Computed values

Within HSE06+D3, Zn3P2S8 in P-4n2 is found to have a unit cell volume (Z = 2) of 534.0 Å³ and a volume per atom of 20.54 Å³. Within PBEsol, CuPdHf in I4mm is found to have a conventional cell volume (Z = 2) of 93.73 Å³. Within LDA, InBaSb in P3m1 is found to have a unit cell volume (Z = 1) of 100.7 Å³. RhCoTe2Br2 in Pm was studied in LDA+U, where its cell volume V (6 atoms) equals 137.8 Å³. 1T-PtSe2 in P-3m1 was studied in SCAN+rVV10, where its unit cell volume equals 64.24 Å³ and its number of formula units Z equals 1. Within r²SCAN+D3(BJ)-ATM, AlB2-type ScB2 in P6/mmm is found to have a cell volume (3 atoms) of 29.89 Å³. Within r²SCAN+D3(BJ)-ATM, InTaTe4 in P2/c is found to have a unit-cell volume of 371.1 Å³, a number of atoms in the cell of 12 and a volume per atom of 30.92 Å³. Within MACE-MPA-0 (machine-learned potential), Pb2FeSnO6 in P4/mmm is found to have a cell volume of 133.9 Å³ and a number of formula units Z of 1. Within PBEsol, Sr3GeS in P3m1 is found to have a cell volume of 170.1 Å³ and a number of formula units Z of 1. Within LDA, ordered K0.5Rb1.5Se0.5Te0.5 in R3m is found to have a cell volume V (hexagonal axes, 18 atoms) of 759.8 Å³. Ni8La15BaO32 in P1 was studied in r²SCAN+U, where its unit-cell volume (56 atoms) equals 764.4 Å³. Ti2CsAs2H in P4/mmm was studied in r²SCAN+rVV10, where its unit cell volume equals 130.9 Å³ and its number of atoms in the cell equals 6. Within PBEsol, rock-salt LaSe in Fm-3m is found to have a volume of the conventional unit cell (8 atoms) of 218.1 Å³ and a volume per atom of 27.27 Å³. Within r²SCAN+rVV10, SnRbCsSe2S in C2/m is found to have a cell volume of 871.9 Å³ and a number of atoms in the cell of 24. Sc4AsS3 in I4/mmm was studied in PBEsol, where its conventional cell volume equals 284.3 Å³ and its number of atoms in the cell equals 16. Within revTPSS, wolframite-type TaInO4 is found to have a volume of the conventional unit cell (Z = 2) of 146.5 Å³.